Calculated properties

With DFT (r2SCAN), we obtain for Rb3BeH5 in I4/mcm an average Bader charge of Rb of 0.80 e, an average Bader charge of Be of 1.61 e and an average Bader charge of H of -0.80 e.

With DFT (r2SCAN), we obtain for Sc3Ni2Ga9 in Immm an average Bader charge of Sc of 1.51 e, an average Bader charge of Ni of -0.59 e and an average Bader charge of Ga of -0.37 e.

Calculations on Y2CuGe3 in Fmmm with DFT (r2SCAN) yield an average Bader charge of Y of 1.65 e, an average Bader charge of Cu of -0.55 e and an average Bader charge of Ge of -0.92 e.

Calculations on K4La3AcSe8 in R-3m with r2SCAN+rVV10 yield an average Bader charge of K of 0.80 e, an average Bader charge of La of 1.86 e, an average Bader charge of Ac of 1.99 e and an average Bader charge of Se of -1.35 e.

With r2SCAN+rVV10, we obtain for C16H16N6 in P2_1/c an average Bader charge of C of 0.43 e, an average Bader charge of H of 0.05 e and an average Bader charge of N of -1.26 e.

Calculations on Sr2Cu5Zn4 in Fmmm with DFT (r2SCAN) yield an average Bader charge of Sr of 1.36 e, an average Bader charge of Cu of -0.39 e and an average Bader charge of Zn of -0.19 e.

Calculations on Y8Se3S4 in C2/m with DFT (r2SCAN) yield an average Bader charge of Y of 1.55 e, an average Bader charge of Se of -1.72 e and an average Bader charge of S of -1.81 e.

Calculations on Mo8Ga40C in R-3 with DFT (r2SCAN) yield an average Bader charge of Mo of 0.06 e, an average Bader charge of Ga of 0.02 e and an average Bader charge of C of -1.27 e.

Calculations on Tl2ZnCoF6 in Fm-3m with r2SCAN+U yield an average Bader charge of Tl of 0.89 e, an average Bader charge of Zn of 1.52 e, an average Bader charge of Co of 1.55 e and an average Bader charge of F of -0.81 e.

With r2SCAN+U+rVV10, we obtain for FeThCl6 in C2/c an average Bader charge of Fe of 1.36 e, an average Bader charge of Th of 2.62 e and an average Bader charge of Cl of -0.66 e.

Calculations on Sc2MgRh in Fm-3m with DFT (r2SCAN) yield an average Bader charge of Sc of 1.38 e, an average Bader charge of Mg of 1.18 e and an average Bader charge of Rh of -3.94 e.

Calculations on Ca3AgP in Pnma with r2SCAN+rVV10 yield an average Bader charge of Ca of 1.35 e, an average Bader charge of Ag of -1.88 e and an average Bader charge of P of -2.16 e.

With r2SCAN+rVV10, we obtain for Pb3O2Br2 in Pnma an average Bader charge of Pb of 1.28 e, an average Bader charge of O of -1.23 e and an average Bader charge of Br of -0.68 e.

Calculations on Rh4Sn3Si in Pm with DFT (r2SCAN) yield an average Bader charge of Rh of -0.70 e, an average Bader charge of Sn of 0.69 e and an average Bader charge of Si of 0.72 e.

With DFT (r2SCAN), we obtain for ScMn4Ga8 in I4/mmm an average Bader charge of Sc of 1.52 e, an average Bader charge of Mn of 0.13 e and an average Bader charge of Ga of -0.25 e.

Calculations on YNiZn3 in P2_1/m with DFT (r2SCAN) yield an average Bader charge of Y of 1.62 e, an average Bader charge of Ni of -0.70 e and an average Bader charge of Zn of -0.31 e.